Computed values

Compound  Space group  Theory  Result
NaB3O5  P21/c  B3LYP  conventional cell volume 1240 Å³; number of atoms in the cell 108
Ge$_{3}$C  R3m, no. 160  LDA  conventional cell volume (hexagonal axes, Z = 3) 200.3 Å³
Pt2AuZn3  P4/mmm  HSE06  conventional cell volume 89.14 Å³; number of atoms in the cell 6
cesium sodium gold oxide Cs$_{2}$NaAuO  P4/mmm, no. 123  HSE06  conventional cell volume 164.9 Å³; number of formula units Z 1
ordered Cd$_{0.5}$Zn$_{0.5}$GeBi$_{2}$  I$\bar{4}$, no. 82  optPBE-vdW  conventional cell volume 559.8 Å³; number of atoms in the cell 16
La2Ti2SiO9  C2/m  BEEF-vdW  conventional cell volume (Z = 4) 724.6 Å³; volume per atom 12.94 Å³
CdSnAsSb  Cm, no. 8  r2SCAN  conventional cell volume (8 atoms) 253.4 Å³
ScCu$_{4}$Al intermetallic  F$\bar{4}$3m, no. 216  PET-MAD-S 1.6 (machine-learned potential)  conventional cell volume 327.3 Å³; number of atoms in the cell 24; volume per atom 13.64 Å³
mercury zinc selenide HgZnSe$_{2}$  Pmc2$_{1}$, no. 26  HSE06  conventional cell volume 209.3 Å³; number of formula units Z 2
magnesium gallium telluride MgGa$_{2}$Te$_{4}$  P$\bar{4}$2m, no. 111  r2SCAN  conventional cell volume 227.3 Å³; number of atoms in the cell 7; volume per atom 32.47 Å³
InBP2  P3m1  PBEsol  conventional cell volume 70.86 Å³; number of formula units Z 1
Hf5TaC6  C2/m  r2SCAN  conventional cell volume (Z = 2) 293.0 Å³; volume per atom 12.21 Å³
VCo3  Pm-3m  SevenNet-l3i5 (machine-learned potential)  conventional cell volume (Z = 1) 43.45 Å³
Zr2CoGe  P21/m  r2SCAN  conventional cell volume 142.1 Å³; number of atoms in the cell 8
VMoNi12In2  I4/mmm  r2SCAN  conventional cell volume (Z = 2) 381.5 Å³
gold antimonide Au$_{5}$Sb  Cmmm, no. 65  r2SCAN  conventional cell volume (12 atoms) 225.4 Å³
lead zirconium niobium oxide Pb$_{2}$ZrNbO$_{6}$  P4/mmm, no. 123  MACE-MPA-0 (machine-learned potential)  conventional cell volume (Z = 1) 143.8 Å³; volume per atom 14.38 Å³
V$_{2}$Mn intermetallic  I4/mmm, no. 139  r2SCAN  conventional cell volume (Z = 2) 72.79 Å³; volume per atom 12.13 Å³
PtCuAl intermetallic  I4mm, no. 107  PET-OMat-S (machine-learned potential)  conventional cell volume 82.93 Å³; number of atoms in the cell 6
Hf4CN3  Cmmm  MS0  conventional cell volume (Z = 2) 186.1 Å³
AgInO2  R-3m  LDA  conventional cell volume (hexagonal axes) 152.0 Å³; number of formula units Z 3; volume per atom 12.66 Å³
ScZr$_{2}$Ga$_{2}$ intermetallic  P4/mbm, no. 127  r2SCAN  conventional cell volume (10 atoms) 200.3 Å³
Pr$_{2}$CuAg intermetallic  P4/mmm, no. 123  r2SCAN  conventional cell volume 100.2 Å³; number of formula units Z 1
D03 Mn$_{3}$Ge  -  PET-OMat-S (machine-learned potential)  conventional cell volume 188.5 Å³; number of atoms in the cell 16
ordered Cd$_{0.8}$Zn$_{0.2}$Se$_{0.2}$Te$_{0.8}$  R3m, no. 160  r2SCAN  conventional cell volume (hexagonal axes) 977.6 Å³; number of atoms in the cell 30; volume per atom 32.59 Å³
thallium vanadium sulfide  I$\bar{4}$3m, no. 217  HSE06  conventional cell volume 445.8 Å³; number of atoms in the cell 16
TeSe$_{2}$  P$\bar{3}$m1, no. 164  r2SCAN+rVV10  conventional cell volume (3 atoms) 82.29 Å³; volume per atom 27.43 Å³
Sb2Se2S  Cm  r2SCAN+D3(BJ)  conventional cell volume 260.6 Å³; number of formula units Z 2
C$_{4}$H$_{6}$O$_{2}$  P2$_{1}$/c, no. 14  r2SCAN+D3(BJ)-ATM  conventional cell volume (48 atoms) 433.3 Å³
HfZrGe2O8  Pmmm  r2SCAN+rVV10  conventional cell volume (12 atoms) 133.1 Å³
CuSn2SbBr8  P4mm  rev-vdW-DF2  conventional cell volume (Z = 1) 384.5 Å³
Be$_{3}$HCl$_{5}$  Cc, no. 9  r2SCAN+rVV10  conventional cell volume (Z = 4) 792.4 Å³; volume per atom 22.01 Å³